Simulation summary

B(Ge) in Be₂GaGe₂N₅ (space group Cmc2₁) was studied in the study of a defect in DD-RSH-CAM (with r2SCAN's lattice and size correction), where its DD-RSH-CAM donor ionization energy equals 4.07 eV, its acceptor charge transition level (CTL) of the defect above E_V in DD-RSH-CAM equals 0.67 eV and its distance of the deepest charge transition level from the closer band edge, calculated with DD-RSH-CAM equals 0.67 eV.
Within the study of a defect in DD-RSH-CAM (on r2SCAN's structures), Vac(N) in Zn₂SnSiN₄ (space group Pmn2₁) is found to have a DD-RSH-CAM donor ionization energy of 0.04 eV and a depth of the deepest anion vacancy level from the nearest band edge (DD-RSH-CAM) of 0.46 eV.
Within the study of a defect in DD-RSH-CAM (with r2SCAN+rVV10's lattice and size correction), Sn vacancy in Ag2HgSnTe3S (space group Cm) is found to have a DD-RSH-CAM donor ionization energy of 0.37 eV and a distance of the deepest charge transition level from the closer band edge, calculated with DD-RSH-CAM of 0.34 eV.